Simulation summary

| Compound | Space group | Theory | Electronic density of states at the Fermi level N(E$_{F}$) [per eV per atom] |
|---|---|---|---|
| Sc$_{4}$Ni$_{3}$Rh | #47 | r²SCAN | 0.61 |
| Ca$_{8}$Ag$_{2}$Al | #12 | r²SCAN | 0.60 |
| LaPd$_{5}$Sn$_{2}$ | #71 | r²SCAN | 0.49 |
| Mg$_{3}$Hf$_{5}$ | #25 | r²SCAN | 0.65 |
| Ti6FeAs2 | P-62m | r²SCAN | 0.61 |
| Ca$_{3}$Hf$_{2}$ZrP$_{6}$ | #12 | r²SCAN | 0.11 |
| Mn$_{2}$RhPt | #123 | r²SCAN | 0.89 |
| Ta$_{12}$O$_{29}$(AsO$_{4}$) | #5 | r²SCAN | 0.17 |
| SrCuBi | #194 | r2SCAN+rVV10 | 0.012 |
| CuAu$_{6}$Ga$_{2}$ | #12 | r²SCAN | 0.29 |
| Hf$_{4}$Cr$_{4}$Si$_{7}$ | #139 | r²SCAN | 0.49 |
| Y$_{3}$Cu$_{2}$Zn | #123 | r²SCAN | 0.60 |
| Ru$_{2}$NbAl | #123 | r²SCAN | 0.13 |
| IrPd3Pt4 | I4/mmm | r²SCAN | 1.55 |
| Ta$_{4}$NiGa | #97 | r²SCAN | 0.91 |
| Eu$_{2}$PtSi$_{3}$ | #191 | r²SCAN | 0.81 |
| Sc$_{3}$PtN | #62 | r²SCAN | 0.85 |
| Zr2NiZn6 | P-3m1 | r²SCAN | 0.50 |
| ZrNb$_{7}$ | #166 | r²SCAN | 1.56 |
| Ca2NiZn | Amm2 | r²SCAN | 0.56 |
| La$_{6}$Pd$_{13}$Zn$_{4}$ | #229 | r²SCAN | 0.39 |
| AuScSnTe$_{3}$ | #63 | r2SCAN+rVV10 | 0.10 |
| SrCa$_{2}$Ag$_{2}$Sn$_{2}$ | #166 | r²SCAN | 0.13 |
| Pt$_{2}$Ag$_{2}$Au$_{3}$ | #12 | r²SCAN | 0.37 |
| La$_{3}$MgPd$_{8}$ | #160 | r²SCAN | 0.37 |
| Y$_{3}$Ga$_{3}$Al | #12 | r²SCAN | 0.39 |
| Ba$_{2}$Au$_{6}$Ge | #164 | r²SCAN | 0.30 |
| Ca3Cu2Si3 | Cmcm | r²SCAN | 0.43 |
| La$_{5}$Pb$_{3}$I | #193 | r²SCAN | 0.43 |
| YPt10Bi | Pmmm | r²SCAN | 0.68 |
| Nb$_{2}$NiGa$_{3}$ | #194 | r²SCAN | 0.30 |
| W$_{2}$Mn$_{5}$SiB$_{2}$ | #127 | r²SCAN | 0.50 |